First-principles data

We ran rev-vdW-DF2 on TlSiS₃ (space group #162) and found that its cell volume is 229.7 Å³ and its number of formula units Z is 2. When PdPt₇In₄ (space group #2) is calculated with DFT (r2SCAN), the unit-cell volume (12 atoms) is 200.0 Å³ and the volume per atom is 16.67 Å³. When Sn₂GeSi₇ (space group #160) is calculated with DFT-PBEsol, the cell volume V (hexagonal axes) is 687.3 Å³, the number of formula units Z is 3 and the volume per atom is 22.91 Å³. We ran r²SCAN+U on Cs₂ScV₃F₁₂ (space group #166) and found that its cell volume (hexagonal axes) is 896.9 Å³ and its number of atoms in the cell is 54. We ran PET-OMAD-S (machine-learned potential) on BaSrCd₃Hg (space group #160) and found that its cell volume (hexagonal axes) is 496.4 Å³, its number of formula units Z is 3 and its volume per atom is 27.58 Å³. We ran rVV10 on TiGeSe₄ (space group #10) and found that its volume of the conventional unit cell (Z = 1) is 140.9 Å³ and its volume per atom is 23.48 Å³. We ran DFT (r2SCAN) on VWNi₂ (space group #119) and found that its unit cell volume (Z = 2) is 101.2 Å³. We ran r²SCAN+rVV10 on Bi₃Se₂S₂ (space group #12) and found that its conventional cell volume (Z = 2) is 410.3 Å³. When Zr₃Ni₄Ge₄ (space group #71) is calculated with PET-OMat-S (machine-learned potential), the cell volume is 335.2 Å³ and the number of atoms in the cell is 22. When HfNb₃C₃Si (space group #160) is calculated with MACE-MPA-0 (machine-learned potential), the unit-cell volume (hexagonal axes, Z = 3) is 313.7 Å³. When ordered Ni₂Si₀.₅Ge₀.₅ (space group #31) is calculated with PET-OMat-S (machine-learned potential), the conventional cell volume is 137.3 Å³, the number of atoms in the cell is 12 and the volume per atom is 11.44 Å³. We ran r²SCAN+rVV10 on BC₂N (space group #8) and found that its unit cell volume is 350.4 Å³, its number of formula units Z is 10 and its volume per atom is 8.760 Å³. We ran PET-MAD-S 1.6 (machine-learned potential) on HfWO₅ (space group #6) and found that its unit-cell volume is 94.39 Å³ and its number of formula units Z is 1. When RuSn₅Pb₃ (space group #189) is calculated with DFT-PBEsol, the cell volume V is 232.1 Å³ and the number of formula units Z is 1. We ran hybrid DFT (HSE06) on Sr₃MoO₆ (space group #14) and found that its unit cell volume (Z = 2) is 292.2 Å³. We ran DFT (r2SCAN) on Mg3N2 (space group R-3c) and found that its cell volume V (hexagonal axes, Z = 6) is 358.8 Å³.